Within r2SCAN with HSE06 band edges, Mg vacancy in Cu2MgSiS4 (space group Pmn21) (in the growth that favours it most) (remark: further charges may be stable) is found to have a formation energy at the VBM for charge state +2 of 3.38 eV, a formation energy at the VBM for charge state 0 of 2.75 eV, a formation energy at the VBM for charge state -1 of 2.90 eV and a formation energy at the VBM for charge state -2 of 3.41 eV.
Within r2SCAN with HSE06 band edges, Be vacancy in Be2TeSe (space group I-42d) (in the growth that favours it most) (remark: further charges may be stable) is found to have a formation energy at the VBM for charge state -1 of 2.53 eV and a formation energy at the VBM for charge state -2 of 3.97 eV.
Antisite Cu on the Si sublattice in orthorhombic Cu<sub>2</sub>SiS<sub>3</sub> (space group Cmc2<sub>1</sub>, No. 36) (in the growth that favours it most) was studied in r2SCAN with HSE06 band edges, where its formation energy at the VBM for charge state -3 equals 5.72 eV.
Within r2SCAN with HSE06 band edges, a Be monovacancy in tetragonal BeCN<sub>2</sub> (space group I-42d, No. 122) (in equilibrium with the phases into which the crystal would decompose) is found to have a formation energy at the VBM for charge state +2 of 3.98 eV, a formation energy at the VBM for charge state +1 of 4.45 eV, a formation energy at the VBM for charge state -1 of 5.72 eV and a formation energy at the VBM for charge state -2 of 8.11 eV.
Within r2SCAN with HSE06 band edges, Be on B's site in Ca2B6O11 (space group P21/c) (site 4e at 0.01 0.25 0.99, in the growth that favours it most) (remark: further charges may be stable) is found to have a formation energy at the VBM for charge state 0 of 1.27 eV and a formation energy at the VBM for charge state -1 of 3.47 eV.
Within r2SCAN+rVV10 with HSE06 band edges, a H interstitial in orthorhombic CuKS (space group Pnma, No. 62) (in the growth that favours it most) is found to have a formation energy at the VBM for charge state +1 of 0.68 eV, a formation energy at the VBM for charge state 0 of 1.53 eV and a formation energy at the VBM for charge state -1 of 3.34 eV.
La on Ba's site in BaCa5Te6 (space group C2/m) (in the growth that favours it most) was studied in r2SCAN+rVV10 with HSE06 band edges (remark: further charges may be stable), where its formation energy at the VBM for charge state +1 equals -2.07 eV and its formation energy at the VBM for charge state 0 equals 0.16 eV.
An O monovacancy in tetragonal PdB<sub>2</sub>O<sub>4</sub> (space group I-42d, No. 122) (site 8d at 0.25 0.25 0.12, in the growth that favours it most) was studied in r2SCAN with HSE06 band edges (remark: further charges may be stable), where its formation energy at the VBM for charge state +2 equals 0.85 eV, its formation energy at the VBM for charge state +1 equals 1.68 eV and its formation energy at the VBM for charge state 0 equals 4.02 eV.